InAl2B3N6 (P-6m2)
functional: rVV10
unit cell volume: 163.6 Å³
number of formula units Z: 1
volume per atom: 13.64 Å³

Pd2AsTe (P2_1/c)
functional: PBEsol
unit cell volume (16 atoms): 303.8 Å³
volume per atom: 18.99 Å³

Ta3NbRh4 (I4/mmm)
functional: PET-OMat-S (machine-learned potential)
unit cell volume: 255.1 Å³
number of formula units Z: 2
volume per atom: 15.95 Å³

ZrTiAl2 (P4/mmm)
functional: HSE06
unit cell volume (4 atoms): 70.70 Å³